Calculated properties

monoclinic intermetallic Y2Ru2Zn3 (C2/m, #12) | DFT-r2SCAN | unit-cell volume (14 atoms) 262.6 Å³
Cs3RbK2Bi2 (P3m1) | PET-MAD-S 1.6 (machine-learned potential) | conventional cell volume 422.7 Å³ | number of formula units Z 1
trigonal cobalt copper germanide Co2CuGe2 (P3m1, #156) | DFT-r2SCAN | unit-cell volume (5 atoms) 65.00 Å³
Al2In2N2PAs (Pmm2) | HISS | volume of the unit cell (Z = 1) 139.1 Å³ | volume per atom 17.39 Å³
tetragonal yttrium manganese nickel silicide Y2Mn3NiSi4 (P-4m2, #115) | DFT-r2SCAN (remark: doubtful) | cell volume (Z = 1) 157.9 Å³
K3InBr4 (I4/mmm) | DFT-PBEsol | unit cell volume 557.7 Å³ | number of atoms in the cell 16
tetragonal tantalum niobium antimonide TaNb4Sb2 (I4/mmm, #139) | r²SCAN+rVV10 | unit cell volume (14 atoms) 275.7 Å³
hexagonal intermetallic LaPd3Au2 (P6/mmm, #191) | DFT-r2SCAN | volume of the unit cell (6 atoms) 116.8 Å³ | volume per atom 19.47 Å³
monoclinic strontium beryllium iodide SrBeI4 (P21/c, #14) | r²SCAN+rVV10 | unit cell volume (Z = 4) 878.9 Å³
triclinic lanthanum silver oxide La4AgO7 (P-1, #2) | DFT-HSE06 | cell volume 381.4 Å³ | number of atoms in the cell 24
triclinic cesium yttrium fluoride Cs3YF6 (P-1, #2) | DFT-r2SCAN | unit-cell volume 237.8 Å³ | number of atoms in the cell 10
tetragonal intermetallic VMo7 (P4/mmm, #123) | DFT-r2SCAN | cell volume 122.7 Å³ | number of formula units Z 1
tetragonal intermetallic Au9ZnGa2 (P4/mmm, #123) | DFT (LDA) | volume of the conventional unit cell 194.5 Å³ | number of formula units Z 1
hexagonal Ni6Si2B (P-62m, #189) | DFT-PBEsol | unit-cell volume 89.64 Å³ | number of formula units Z 1 | volume per atom 9.960 Å³
hexagonal molybdenum ruthenium platinum nitride Mo6Ru3PtN2 (P-6m2, #187) | DFT-r2SCAN | conventional cell volume 158.5 Å³ | number of atoms in the cell 12 | volume per atom 13.21 Å³
β-plumbous oxide | optB88-vdW (remark: doubtful: it relaxed to a cell whose proportions differ from the given one's by over 8%) | volume of the unit cell (8 atoms) 156.7 Å³ | volume per atom 19.59 Å³